r2SCAN+U and HSE06 gives nickelaustinite (CaNiAsO₅H) a largest longitudinal e of 0.03 C/m², a largest longitudinal d of 0.3 pC/N, a largest shear d of 1.3 pC/N, a size of hydrostatic d of 0.0 pC/N, a largest longitudinal g of 3.8 mV m/N and a largest thickness coupling k2 of 0.0 %.